| Compound | Space group | System | Theory | Remark | Result |
|---|---|---|---|---|---|
| Co3 Cs2 F12 Sc1 | P-1 | - | r²SCAN+U | - | magnetic moment 0.2 μB/atom |
| Au2 Mg3 Rh1 Y3 | P-62m | - | r2SCAN | - | elastic constant (C11) 101 GPa; elastic constant (C12) 64.7 GPa; elastic constant (C13) 69.9 GPa; elastic constant (C33) 90.4 GPa; elastic constant (C44) 28.8 GPa |
| La2Pd6Ge | C2/m | - | r2SCAN | - | resistivity times mean free path along worst axis 23.3 ×10⁻¹⁶ Ω m² |
| S51 Sb2 Sn25 | P3 | - | HSE06+D3 | - | magnetic moment 0.0 μB/atom |
| In3Al2P4Sb | Imm2 | - | r2SCAN | - | lowest optical phonon at the zone centre (negative if imaginary) 45.57 cm⁻¹; mean lattice thermal conductivity at 300 K 19.36 W/(m K); mean lattice thermal conductivity at 300 K with a single isotope of each element 19.46 W/(m K) |
| As1 Br5 Rb2 | I4mm | - | r²SCAN+D4 | - | volume 36 Å³/atom |
| Ga1 Mg2 N4 Sb1 | Pmn2_1 | - | r2SCAN | - | elastic constant (C11) 279 GPa; elastic constant (C12) 90.9 GPa; elastic constant (C13) 73.6 GPa; elastic constant (C22) 256 GPa; elastic constant (C23) 89.8 GPa; elastic constant (C33) 250 GPa |
| N1 O4 Ta3 | C2/m | - | r2SCAN | - | volume 12 Å³/atom |
| Bi2Cu5B4O14 | P-1 | - | r²SCAN and HSE06 | - | strongest infrared line 1210 cm-1; strongest infrared line's intensity 5785 km/mol; total infrared intensity 20611 km/mol; highest polar longitudinal frequency 1421 cm-1 |
| As1 Nb1 Zr1 | Pmmn | - | r2SCAN | - | field gradient Vzz (Zr) -7.55 ×10²¹ V/m²; field gradient's asymmetry (Zr) 0.12; quadrupole coupling size (Zr) 32.2 MHz; highest NQR line (Zr) 9.62 MHz; field gradient Vzz (Nb) 3.50 ×10²¹ V/m²; field gradient's asymmetry (Nb) 0.29 |
| monoclinic ZnWO4 | - | - | r2SCAN | - | rms displacement at 298 K (O, a) 0.082 Å; rms displacement at 298 K (O, b) 0.086 Å; rms displacement at 298 K (O, c) 0.082 Å |
| trirutile Bi2MgO6 | - | magnesium-site vacancy, in equilibrium with the phases into which the crystal would decompose | r²SCAN with HSE06 band edges | further charges may be stable | formation energy with Fermi level at valence band top (charge +2) 2.23 eV; formation energy with Fermi level at valence band top (charge +1) 3.16 eV |